Computed values

compound & symmetry & method & result \\
\hline
CuPd2O5 & C2/c & r2SCAN+U & avg. Bader vol. (Cu) 9.8 Å³; avg. Bader vol. (Pd) 11.2 Å³; avg. Bader vol. (O) 10.7 Å³ \\
YNiBi2 & P4/nmm & DFT (r2SCAN) & avg. Bader vol. (Y) 16.9 Å³; avg. Bader vol. (Ni) 15.8 Å³; avg. Bader vol. (Bi) 31.8 Å³ \\
Ni$_2$Al$_2$Si (nickel aluminum silicide) & Pmmn & DFT (r2SCAN) & avg. Bader vol. (Ni) 18.5 Å³; avg. Bader vol. (Al) 6.5 Å³; avg. Bader vol. (Si) 14.9 Å³ \\
Ba$_3$UZrS$_6$ (barium uranium zirconium sulfide) & R$\bar{3}$c & r2SCAN+rVV10 & avg. Bader vol. (Ba) 26.4 Å³; avg. Bader vol. (U) 23.4 Å³; avg. Bader vol. (Zr) 13.1 Å³; avg. Bader vol. (S) 29.7 Å³ \\